DFT results

hybrid DFT (HSE06) gives substitutional Mn on the Rh site in Rh$_{2}$O$_{3}$(II) (remark: further charges may be stable) a (+/0) defect level above the top of the valence band of 0.26 eV, a (+/0) defect level below the bottom of the conduction band of 2.28 eV, a (0/-) defect level above the top of the valence band of 1.35 eV and a (0/-) defect level below the bottom of the conduction band of 1.19 eV.
the Bethe-Salpeter equation for an X-ray absorption spectrum (on r2SCAN's bands) gives VOF$_{4}$ (space group No. 11) (element: O) a X-ray absorption cross section at the first maximum of the oxygen K edge from the Bethe–Salpeter equation of 1.99 Mb.
r2SCAN+rVV10 with HSE06 band edges gives the Ru (11$\bar{2}$0)/single-layer MoS$_{2}$ junction (remark: this method failed a lab check: a barrier's change between two contacts, against spectra) an n-type SBH of 0.962 eV and a p-type SBH of 1.116 eV.
PET-MAD-S 1.6 (machine-learned potential) predicts that CsSnH2Br (space group Cm) has a V/N of 30 Å^3/atom.
DFT (r2SCAN) predicts that BaMg2V2O8 (space group R-3) has an electron Fröhlich coupling constant of 8.80, a Fröhlich coupling constant α for holes of 7.90 and an average longitudinal optical (LO) phonon energy of 50 meV.
PBEsol+DMFT at 600 K predicts that MnN (space group F-43m) (double counting: following, bands: pbesol, kelvin: 600) has a proportion of states on the magnetic ions at the poorer edge of the DMFT band gap, defined as 0 if the gap is absent or set by a broad band of 0.00 % and a mean persistent Mn moment (DMFT) of 3.10 μB.
DFT (r2SCAN) predicts that Ru4AlSi3 (space group P4/mmm) has a V/N of 12 Å^3/atom.
r2SCAN+rVV10 predicts that RbMnAuS2 (space group Cmme) has a principal component of the electric field gradient at the rubidium site of -1.33 ×10²¹ V/m², an EFG asymmetry parameter η at the Rb site of 0.20, a magnitude of the Rb quadrupole coupling constant of 4.30 MHz, a highest-frequency Rb NQR line of 2.16 MHz and a principal component of the electric field gradient at the manganese site of 3.78 ×10²¹ V/m².
r2SCAN+rVV10 predicts that BaSiP$_{2}$ (space group No. 15) (remark: without LO-TO splitting) has a maximum zone-center phonon frequency (no LO-TO splitting) of 508 cm⁻¹.
HSE06+D3 gives CdGa2SnP4 (space group I-42m) a calculated minimum direct band gap of 1.86 eV, a calculated band gap in the presence of spin-orbit coupling of 1.83 eV, a crystallographic density D$_{x}$ of 4.67 g/cm^3 and a ΔE vs. competing phases of 27 meV per atom.
DFT (r2SCAN) gives NiZn$_{2}$ (space group No. 147) an E$_{f}$ of -0.2 eV per atom.
hybrid DFT (HSE06) gives Mn$_{3}$PtC (space group No. 115) (remark: doubtful) an E$_{f}$ of -0.2 eV per atom.
r2SCAN+U gives Cs3Tl2PuO6 (space group C2/m) a V/N of 22 Å^3/atom.
r2SCAN+rVV10 predicts that LiTlI$_{4}$ (space group No. 82) has a highest-frequency I NQR line of 315 MHz.
DFT (r2SCAN) predicts that SrMg2FeH8 (space group P-3m1) has a phonon free energy at 50 K of 148 meV per atom, a phonon free energy at 100 K of 147 meV per atom, a phonon free energy at 200 K of 142 meV per atom, a phonon free energy at 298 K of 132 meV per atom, a phonon free energy at 600 K of 81 meV per atom and a phonon free energy at 1000 K of -31 meV per atom.
DFT (r2SCAN) gives Sc$_{6}$Zn$_{5}$Ge (space group No. 65) a real part of the dielectric function at 633 nm of 0.61 and an imaginary permittivity ε″ at 633 nm of 22.
DFT (r2SCAN) predicts that La$_{3}$Ti$_{2}$O$_{4}$N$_{3}$ (space group No. 119) has a hydrostatic pressure coefficient of the energy gap of -4.3 meV/GPa, a calculated band gap volume deformation potential of 0.79 eV, a calculated direct band gap deformation potential ∂E$_{g}$,dir/∂ln V of 0.79 eV and an incompressibility K of 185 GPa.
DFT (r2SCAN) predicts that Rb$_{2}$Y$_{2}$SnO$_{6}$ (space group No. 12) has a V/N of 18 Å^3/atom.
r2SCAN+rVV10 with HSE06 band edges gives the P4$_{2}$/mbc PdSe (001)/Fm$\bar{3}$m LiCl (100) heterojunction a VBO (PdSe relative to LiCl) of 2.97 eV and a CBO (PdSe relative to LiCl) of -4.02 eV.
r2SCAN+U gives SnW$_{3}$(PO$_{4}$)$_{6}$ (space group No. 1) an energy above hull (E$_{hull}$) of 5 meV per atom and a crystallographic density D$_{x}$ of 4.35 g/cm^3.
DFT (r2SCAN) predicts that Hf$_{2}$ZrNi$_{4}$Bi$_{2}$Sb$_{2}$ (space group No. 121) has a one-dimensional r.m.s. amplitude of vibration of hafnium atoms at 0 K of 0.029 Å, a one-dimensional r.m.s. amplitude of vibration of zirconium atoms at 0 K of 0.034 Å, a one-dimensional r.m.s. amplitude of vibration of nickel atoms at 0 K of 0.040 Å, a one-dimensional r.m.s. amplitude of vibration of bismuth atoms at 0 K of 0.030 Å and a one-dimensional r.m.s. amplitude of vibration of antimony atoms at 0 K of 0.033 Å.
DFT (PBEsol) gives Rb2NaInI4 (space group P2/m) a V/N of 42 Å^3/atom.
DFT (r2SCAN) gives RaSnTeO6 (space group P312) a hole effective mass in the ab plane of 4.7 m0 and a c-axis hole mass m$_{h}$,c of 3.2 m0.
DFT (r2SCAN) predicts that ZrCoIrSn (space group F-43m) has a Sn 5s orbital occupancy per atom of 1.3, an occupied Sn 5s band centre relative to E$_{F}$ of -9.16 eV, a Sn 5p orbital occupancy per atom of 3.0 and an occupied Sn 5p band centre relative to E$_{F}$ of -4.39 eV.
DFT (r2SCAN) gives ZrCo$_{2}$B$_{2}$ (space group No. 139) a plasma frequency ω$_{p}$ of 5.84 eV, a √⟨v_F²⟩ of 6.31 ×10⁵ m/s, an interconnect figure of merit ρλ of 9.34 ×10⁻¹⁶ Ω m², a smallest principal plasma frequency of 4.72 eV, a largest intraband plasma frequency of 7.60 eV and a ρλ product along the best axis of 5.97 ×10⁻¹⁶ Ω m².
hybrid DFT (HSE06) predicts that substitutional N on the O site in cubic perovskite SrSiO$_{3}$ has a (+/0) defect level above the top of the valence band of 1.08 eV, a (+/0) defect level below the bottom of the conduction band of 3.64 eV, a (0/-) defect level above the top of the valence band of 2.00 eV and a (0/-) defect level below the bottom of the conduction band of 2.71 eV.
hybrid DFT (HSE06) gives Au$_{5}$GaP (space group No. 123) a lowest q = 0 optical phonon frequency ν$_{opt}$ (minus sign if imaginary) of 28.79 cm⁻¹.
DFT (r2SCAN) predicts that CuInSeS (space group No. 9) has a d$_{NN}$(Cu–S) of 2.28 Å, a d$_{NN}$(Cu–Se) of 2.45 Å and a d$_{NN}$(In–S) of 2.51 Å.
DFT (r2SCAN) gives MoRu$_{2}$ (space group No. 194) a principal component of the electric field gradient at the molybdenum site of -3.60 ×10²¹ V/m², an EFG asymmetry parameter η at the Mo site of 0.00, a magnitude of the Mo quadrupole coupling constant of 1.91 MHz and a highest-frequency Mo NQR line of 0.574 MHz.
DFT (r2SCAN) predicts that Ca$_{6}$PtAu (space group No. 38) has a density of states at the Fermi level with spin-orbit coupling of 0.69 per eV per atom.
r2SCAN+rVV10 predicts that a film of P6$_{3}$/mmc BN (0001) on Pbcm CaNb$_{2}$O$_{4}$ (011) has a work of separation (WoS) of 0.63 J/m², a minimum interfacial distance of 2.46 Å and an interface dipole (ID) of -0.19 eV.
r2SCAN with HSE06 band edges predicts that Si (111) covered by NbPd$_{3}$ (remark: this method failed its lab check) has an n-type SBH of 0.58 eV and a p-type SBH of 0.54 eV.